According to r²SCAN with HSE06 band edges, substitutional magnesium on the aluminum site in tialite (dialuminium titanium pentaoxide) (in the growth that favours it most) has a formation energy with the Fermi level at midgap of 0.72 eV. At the r²SCAN with HSE06 band edges level, Si on Ge's site in rutile GeO2 (P42/mnm) (in the growth that favours it most) shows a formation energy with the Fermi level at midgap of 0.61 eV. At the r²SCAN with HSE06 band edges level, Cl on O's site in Li3BO3 (P21/c) (site 4e at 0.14 0.17 0.72, in the growth that favours it most) shows a formation energy with the Fermi level at midgap of 2.42 eV. At the r²SCAN+rVV10 with HSE06 band edges level, substitutional praseodymium on the bismuth site in monoclinic BiTeI (bismuth tellurium iodide) (P21/m) (in equilibrium with the phases into which the crystal would decompose) shows a formation energy with the Fermi level at midgap of 0.72 eV. According to r²SCAN with HSE06 band edges, O on Bi's site in antiperovskite Ca3BiN (Pm-3m) (in the growth that favours it most) has a formation energy with the Fermi level at midgap of 2.53 eV. At the r²SCAN with HSE06 band edges level, a gallium self-interstitial in orthorhombic GaVO4 (gallium orthovanadate) (Cmcm) (in the growth that favours it most) shows a formation energy with the Fermi level at midgap of 0.69 eV. According to r²SCAN with HSE06 band edges, interstitial O in CaMgP2O7 (P-1) (in the growth that favours it most) has a formation energy with the Fermi level at midgap of 1.75 eV. According to r²SCAN+rVV10 with HSE06 band edges, interstitial hydrogen in orthorhombic YMgAlSe4 (Imma) (in the growth that favours it most) has a formation energy with the Fermi level at midgap of 0.92 eV. According to r²SCAN with HSE06 band edges, a gallium vacancy in tetragonal Ga2SiSe (I-42d) (in the growth that favours it most) has a formation energy with the Fermi level at midgap of 1.84 eV. According to r²SCAN with HSE06 band edges, substitutional silicon on the gallium site in tetragonal ordered GaSb0.5P0.5 (I-42d) (in the growth that favours it most) (remark: further charges may be stable) has a formation energy with the Fermi level at midgap of 0.74 eV. According to r²SCAN with HSE06 band edges, substitutional chlorine on the oxygen site in rhombohedral barium bismuth oxide (R-3) (in the growth that favours it most) (remark: further charges may be stable) has a formation energy with the Fermi level at midgap of 2.47 eV. At the r²SCAN with HSE06 band edges level, an aluminum self-interstitial in monoclinic Al4SiO8 (C2/m) (in the growth that favours it most) (remark: further charges may be stable) shows a formation energy with the Fermi level at midgap of 3.01 eV. At the r²SCAN with HSE06 band edges level, substitutional nitrogen on the oxygen site in orthorhombic Cs2UO2(P2O7) (Pmmn) (site 2b at 0.25 0.75 0.09, in the growth that favours it most) shows a formation energy with the Fermi level at midgap of 2.97 eV. According to r²SCAN with HSE06 band edges, substitutional dysprosium on the calcium site in pseudowollastonite (monocalcium silicate) (C2/c) (site 4e at 0 0.0 0.25, in the growth that favours it most) has a formation energy with the Fermi level at midgap of -0.94 eV. According to r²SCAN with HSE06 band edges, N on O's site in rhombohedral Ca3SiO5 (R3m) (site 9b at 0.12 0.88 0.46, in the growth that favours it most) (remark: The perfect crystal gains by a distortion that a defect or a carrier set off in another calculation, so it is probably unstable at 0 K, and these numbers are for the undistorted form) has a formation energy with the Fermi level at midgap of 1.43 eV. According to r²SCAN+rVV10 with HSE06 band edges, F on Te's site in Cd7ZnTe8 (F-43m) (site 16e at 0.38 0.38 0.38, in the growth that favours it most) has a formation energy with the Fermi level at midgap of 1.47 eV. According to r²SCAN with HSE06 band edges, interstitial hydrogen in orthorhombic Mg2GaPN4 (Pmn21) (in the growth that favours it most) has a formation energy with the Fermi level at midgap of 1.51 eV. At the r²SCAN with HSE06 band edges level, substitutional antimony on the silicon site in tetragonal MnAlSi (I4mm) (in the growth that favours it most) (remark: further charges may be stable) shows a formation energy with the Fermi level at midgap of 2.48 eV. According to r²SCAN with HSE06 band edges, interstitial hydrogen in rhombohedral silver bismuth diselenide (in the growth that favours it most) has a formation energy with the Fermi level at midgap of 1.46 eV. According to r²SCAN with HSE06 band edges, substitutional samarium on the magnesium site in monoclinic MgSO4·H2O (C2/c) (in the growth that favours it most) has a formation energy with the Fermi level at midgap of 2.36 eV. At the r²SCAN+rVV10 with HSE06 band edges level, a silicon self-interstitial in cubic SiAs4Se8 (F-43m) (in the growth that favours it most) (remark: further charges may be stable) shows a formation energy with the Fermi level at midgap of 2.29 eV. According to r²SCAN with HSE06 band edges, substitutional fluorine on the oxygen site in cubic SrLa2O4 (Fd-3m) (in the growth that favours it most) (remark: further charges may be stable) has a formation energy with the Fermi level at midgap of -1.25 eV. According to r²SCAN+rVV10 with HSE06 band edges, Si vacancy in Cu2HgSiTe3Se (Cm) (in the growth that favours it most) (remark: further charges may be stable) has a formation energy with the Fermi level at midgap of 1.85 eV. At the r²SCAN+rVV10 with HSE06 band edges level, substitutional boron on the arsenic site in zinc-blende indium monoarsenide (F-43m) (in the growth that favours it most) (remark: further charges may be stable) shows a formation energy with the Fermi level at midgap of 2.91 eV.